| crystal | symmetry | functional | average formation energy E_f for a vacancy set [eV] |
|---|---|---|---|
| Mn2Co3Si | Cmmm | r2SCAN meta-GGA | 1.77 |
| Al7Cu | Fm-3m | r2SCAN meta-GGA | 0.72 |
| Cu3Ni2Zr | Imm2 | r2SCAN meta-GGA | 1.45 |
| DyGa3 | R-3m | r2SCAN meta-GGA | 0.94 |
| Cu5DyGa7 | Imm2 | r2SCAN meta-GGA | 0.27 |
| Au3Sr7 | P6_3mc | r2SCAN meta-GGA | 0.84 |
| Fe5Si3 | P6_3/mcm | r²SCAN+rVV10 | 1.32 |
| Ga6Hf3V2 | Pmmn | r2SCAN meta-GGA | 1.48 |
| Sr2ZnSi3 | Fmmm | r2SCAN meta-GGA | 1.31 |
| Ga2La5Sb2 | Cmce | r2SCAN meta-GGA | 1.18 |
| MnPd5Si | P4/mmm | r²SCAN+rVV10 | 1.60 |